Simulation summary

ullmannite-type PdSbS(100) surface (P2_13, no. 198) was studied in DFT-r2SCAN, where its adsorption energy E_ads of O at the r2SCAN level equals 1.57 eV, its r2SCAN-calculated adsorption energy E_ads for CO equals -0.36 eV and its r²SCAN adsorption energy difference ΔE_O − ΔE_CO equals 1.924 eV.